Calculated properties

formula	symmetry	system	method	remark	result
monoclinic Ba$_2$InSn$_2$ intermetallic	No. 12	-	r2SCAN	-	states at Fermi level with spin-orbit coupling 0.16 per eV per atom
SrAu3Sn2	P-1	neutral Sn vacancy (8-fold site), 24-atom cell	HSE06	-	density of states within about 0.4 eV of the Fermi level 0.288 states/eV per atom
cubic La$_4$O (lanthanum oxide)	No. 221	-	r2SCAN+rVV10	-	electrons per atom (filled shells, La 5d) 2.1; band centre from the Fermi level (filled shells, La 5d) -1.00 eV; electrons per atom (filled shells, La 4f) 0.1; band centre from the Fermi level (filled shells, La 4f) -1.36 eV; electrons per atom (filled shells, O 2p) 4.7; band centre from the Fermi level (filled shells, O 2p) -4.70 eV
monoclinic Nb$_4$Ta$_2$C$_5$N	No. 12	-	r2SCAN	-	volume 11 Å³ per atom
monoclinic CoSn intermetallic	No. 12	-	r2SCAN	-	magnetic moment 0.0 μB per atom
monoclinic BiSbAlS$_4$Cl	No. 8	-	v2-sregTM	-	computed smallest direct gap 1.777 eV
monoclinic La$_5$Pd$_5$Cu$_2$ intermetallic	No. 12	-	r2SCAN	-	magnetic moment 0.0 μB per atom
triclinic Bi$_2$CuF$_{12}$ (bismuth copper fluoride)	No. 2	-	r2SCAN+rVV10	-	elastic constant (C44) 18.8 GPa; elastic constant (C55) 22.8 GPa; elastic constant (C66) 14.9 GPa; elastic constant (C14) -3.3 GPa; elastic constant (C15) -0.1 GPa; elastic constant (C16) -3.4 GPa
monoclinic BaSn$_5$Te$_6$ (barium tin telluride)	No. 12	-	r2SCAN+rVV10	-	electron mass (at 3° from [10−1]) 0.084 m_e; electron mass (at 3° from [101]) 0.34 m_e; electron mass (along b) 0.37 m_e
monoclinic Li$_6$Mg$_3$Tl intermetallic	No. 11	-	r2SCAN	-	states at the Fermi level per eV per atom of its element (Tl 6s) 0.061; states at the Fermi level per eV per atom of its element (Tl 6p) 0.66
P42/mnm V8N(110) on Pm-3m KMgH3(110)	-	-	r2SCAN+rVV10 with HSE06 band edges	this method failed a lab check: a barrier's change between two metals on one substrate	electron barrier 0.591 eV; hole barrier 3.02 eV
monoclinic Ir$_2$B (iridium boride)	No. 11	-	r2SCAN	-	volume 12 Å³ per atom